1. AlAuGeSe4 (I-4, no. 82), temperature: 600, bands: hse06, carriers: holes, doping: 19: strained cells' levels (r2SCAN, without spin-orbit coupling) hole deformation potential 1.3 eV
2. WTe2 (R3m): strained cells' levels (r2SCAN, without spin-orbit coupling) hole deformation potential 4.2 eV